{"compound": "full-Heusler Ru₂SiV", "method": "OFR2", "remark": "in its own antiferromagnetic order", "total spin moment per formula unit [μB]": 0.00}
{"compound": "orthorhombic LaMnSi₂", "space_group": "Cmcm, no. 63", "method": "r²SCAN", "remark": "doubtful: the cell isn't fully relaxed; other calculations of this phase find no net moment", "total spin moment per formula unit [μB]": 3.17}
{"compound": "NiPt2I9", "space_group": "P321", "method": "GGA-PBEsol", "remark": "another spin order may be lower", "total spin moment per formula unit [μB]": 0.98}
{"compound": "Li15IrNb2O15", "space_group": "C2/m", "method": "r²SCAN", "remark": "the magnetic order is undecided", "total spin moment per formula unit [μB]": 2.00}
{"compound": "orthorhombic O₁₈Rb₂VW₅", "space_group": "Cmmm, no. 65", "method": "r²SCAN", "remark": "another spin order may be lower", "total spin moment per formula unit [μB]": 0.83}
{"compound": "CrB-type nickel monoboride", "method": "r²SCAN", "total spin moment per formula unit [μB]": 0.00}
{"compound": "monoclinic lithium cobalt oxide", "space_group": "C2, no. 5", "method": "r²SCAN", "remark": "the magnetic order is undecided", "total spin moment per formula unit [μB]": 0.8}
{"compound": "hexagonal barium molybdate", "space_group": "P-6, no. 174", "method": "r²SCAN", "total spin moment per formula unit [μB]": 0.00}
{"compound": "rhombohedral Cl₆InNa₂Rh", "space_group": "R3, no. 146", "method": "DD-r²SCANH", "remark": "another spin order may be lower", "total spin moment per formula unit [μB]": 2.0}
{"compound": "cubic AlAu₂Ce", "space_group": "Fm-3m, no. 225", "method": "WC", "total spin moment per formula unit [μB]": 0.41}
{"compound": "orthorhombic AuKNpSe₃", "space_group": "Cmcm, no. 63", "method": "r²SCAN+rVV10", "total spin moment per formula unit [μB]": 3.0}
{"compound": "YInTe2", "space_group": "R-3m", "method": "r²SCAN", "total spin moment per formula unit [μB]": 0.00}
{"compound": "SrRuPbH6", "space_group": "F-43m", "method": "r²SCAN", "total spin moment per formula unit [μB]": 0.00}
{"compound": "Sc2S3", "space_group": "R-3m", "method": "r²SCAN+rVV10", "total spin moment per formula unit [μB]": 0.00}
{"compound": "rhombohedral O₁₃Pb₄RhSb₃", "space_group": "R3m, no. 160", "method": "r²SCAN", "total spin moment per formula unit [μB]": 0.00}
{"compound": "tetragonal H₄MgRuTi₂", "space_group": "P4/mmm, no. 123", "method": "GGA-PBEsol", "total spin moment per formula unit [μB]": 0.00}